{"formula": "trigonal ZnSiS", "sg": "P3m1", "xc": "r²SCAN+rVV10", "volume of the unit cell [Å³]": 48.64, "number of atoms in the cell": 3}
{"formula": "triclinic CuAg3Si2Se6", "sg": "P1", "xc": "PET-OMat-S (machine-learned potential)", "volume of the unit cell (12 atoms) [Å³]": 292.6, "volume per atom [Å³]": 24.38}
{"formula": "monoclinic Tl2DyScS4", "sg": "P2/m", "xc": "DFT (r2SCAN)", "volume of the unit cell (Z = 1) [Å³]": 197.8}
{"formula": "cubic TlSnF3", "sg": "Pm-3m", "xc": "SevenNet-l3i5 (machine-learned potential)", "volume of the unit cell [Å³]": 105.0, "number of formula units Z": 1}
{"formula": "tetragonal Sr3AlO4F", "sg": "I4/mcm", "xc": "hybrid DFT (HSE06)", "volume of the unit cell [Å³]": 509.4, "number of formula units Z": 4}
{"formula": "La2SnBr2", "sg": "P-3m1", "xc": "r²SCAN+D3(BJ)", "volume of the unit cell (Z = 1) [Å³]": 175.8, "volume per atom [Å³]": 35.16}
{"formula": "ZrC", "sg": "P63mc", "xc": "DFT-PBE", "volume of the unit cell [Å³]": 121.7, "number of formula units Z": 4}
{"formula": "tetragonal Tl4UTe5", "sg": "I4/m", "xc": "r²SCAN+rVV10", "volume of the unit cell (20 atoms) [Å³]": 688.4}